| Formula | Space group | Theory | Remark | Result |
|---|---|---|---|---|
| LiPtH3 | Pm-3m | DFT-PBEsol | - | volume of the unit cell (Z = 1) 43.00 Å³ |
| rubidium indium oxide RbInO2 | R3m | PET-OMAD-S+D3(BJ) (machine-learned potential) | - | volume of the unit cell (hexagonal axes, 12 atoms) 180.4 Å³ |
| AsBr2SbSr4 | P2_1/m | DFT-HSE06 | - | volume of the unit cell (16 atoms) 569.2 Å³ |
| Cr2Li4O10Si3 | C2/c | r2SCAN+U | - | volume of the unit cell (76 atoms) 826.9 Å³ |
| LiH3NBr | P21 | r2SCAN+D3(BJ) | - | volume of the unit cell (Z = 2) 154.4 Å³ |
| vanadium palladium nickel germanide VPdNi2Ge2 | P4mm | DFT (LDA) | - | volume of the unit cell 77.14 Å³; number of formula units Z 1 |
| cesium lead oxide Cs2Pb2O3 | I2_13 | DFT-r2SCAN | - | volume of the unit cell (28 atoms) 759.9 Å³ |
| hafnium platinum silicide HfPtSi | Pnma | AM05 | - | volume of the unit cell 189.1 Å³; number of formula units Z 4; volume per atom 15.76 Å³ |
| NaLaPb2O6 | P4/mmm | MACE-MPA-0 (machine-learned potential) | - | volume of the unit cell 153.3 Å³; number of formula units Z 1; volume per atom 15.33 Å³ |
| TiRuSi | Pnma | PET-OMat-S (machine-learned potential) | - | volume of the unit cell 174.8 Å³; number of formula units Z 4 |
| MnP-type platinum silicide | - | RPBE | - | volume of the unit cell (Z = 4) 125.0 Å³ |
| TiTaNb2W4 | C2/m | DFT-r2SCAN | - | volume of the unit cell 265.3 Å³; number of atoms in the cell 16; volume per atom 16.58 Å³ |
| CsLiCa2Re2O10 | P4/nmm | DFT-r2SCAN | - | volume of the unit cell 540.2 Å³; number of formula units Z 2; volume per atom 16.88 Å³ |
| ordered Hg0.5Zn0.5S0.5Se0.5 | P3m1 | PBE+U | - | volume of the unit cell (4 atoms) 98.79 Å³; volume per atom 24.70 Å³ |
| tau-manganese aluminum | P4/mmm | HISS | doubtful | volume of the unit cell (2 atoms) 32.76 Å³ |
| ordered Cs0.5Na0.5InTe2 | P4/mcc | r2SCAN+rVV10 | - | volume of the unit cell (16 atoms) 552.5 Å³ |
| IrNiSi | P4/nmm | r2SCAN-L | - | volume of the unit cell (6 atoms) 74.80 Å³ |
| MnCo2Ni5 intermetallic | Fmm2 | DFT-PBEsol | - | volume of the unit cell 340.4 Å³; number of formula units Z 4; volume per atom 10.64 Å³ |
| Y7Ga16Sb | Amm2 | DFT-r2SCAN | - | volume of the unit cell 1015 Å³; number of formula units Z 2; volume per atom 21.14 Å³ |
| Cs3RbAg2As2 | Pm | r2SCAN+rVV10 | - | volume of the unit cell 278.1 Å³; number of formula units Z 1 |
| lutetium indium gallium oxide LuInGa2O6 | Cm | revPBE | - | volume of the unit cell 252.6 Å³; number of atoms in the cell 20 |
| sodium chromium telluride NaCr2Te4 | P2/m | DFT-r2SCAN | - | volume of the unit cell (Z = 1) 201.9 Å³ |
| As3Ga5In2N4 | Cm | DFT-HSE06 | - | volume of the unit cell 467.5 Å³; number of atoms in the cell 28 |
| ytterbium magnesium nitride YbMg2N2 | P-3m1 | DFT-r2SCAN | - | volume of the unit cell 64.80 Å³; number of formula units Z 1; volume per atom 12.96 Å³ |
| ordered Ag3Mg0.875Cd0.125F6 | P-1 | DFT-r2SCAN | - | volume of the unit cell 1074 Å³; number of atoms in the cell 80 |
| ordered MgGa2Sn0.5Ge0.5N4 | Amm2 | DFT-PBEsol | - | volume of the unit cell (32 atoms) 388.6 Å³ |
| TmAuGe | P63mc | DFT-r2SCAN | - | volume of the unit cell (6 atoms) 120.6 Å³; volume per atom 20.10 Å³ |
| NaGe3P3 | Pmc21 | DFT-r2SCAN | - | volume of the unit cell (14 atoms) 318.9 Å³ |
| W5TiN6 | P3m1 | DFT-PBEsol | - | volume of the unit cell 139.0 Å³; number of formula units Z 1; volume per atom 11.58 Å³ |
| BiBrPbTe2 | Pnma | r2SCAN+rVV10 | - | volume of the unit cell 677.6 Å³; number of formula units Z 4 |
| Au | Im-3m | PET-OMat-S (machine-learned potential) | - | volume of the unit cell 36.01 Å³; number of atoms in the cell 2; volume per atom 18.00 Å³ |
| AsF4 | P1 | CHGNet 0.3.0+D3(BJ) (machine-learned potential) | - | volume of the unit cell (Z = 2) 148.9 Å³ |